Formula, Symmetry, Method, Result, lab value
bct indium, -, r²SCAN, upper limit of the phonon spectrum 113 cm^-1; mean vibrational frequency 60 cm^-1; Debye temperature from the first moment of the phonon density of states 115 K; width of the widest forbidden frequency range between phonon bands 0 cm^-1; zero-point energy 11.1 meV/atom; specific heat cv at 298 K 0.215 J g⁻¹ K⁻¹, "Debye temperature 109 K (tetragonal, approximate)"
K3NaW2O8, C2/c, r²SCAN, upper limit of the phonon spectrum 951 cm^-1; mean vibrational frequency 308 cm^-1; Debye temperature from the first moment of the phonon density of states 591 K; width of the widest forbidden frequency range between phonon bands 461 cm^-1; zero-point energy 57.3 meV/atom; specific heat cv at 298 K 0.440 J g⁻¹ K⁻¹, -
Ca2BiGaO6, P2_1/c, r²SCAN, upper limit of the phonon spectrum 675 cm^-1; mean vibrational frequency 318 cm^-1; Debye temperature from the first moment of the phonon density of states 610 K; width of the widest forbidden frequency range between phonon bands 22 cm^-1; zero-point energy 59.1 meV/atom; specific heat cv at 298 K 0.442 J g⁻¹ K⁻¹, -
ZrOTe, P4/nmm, r2SCAN+rVV10, upper limit of the phonon spectrum 605 cm^-1; highest zone-center longitudinal optical phonon frequency 604 cm^-1; mean vibrational frequency 245 cm^-1; Debye temperature from the first moment of the phonon density of states 470 K; width of the widest forbidden frequency range between phonon bands 21 cm^-1; zero-point energy 45.6 meV/atom, -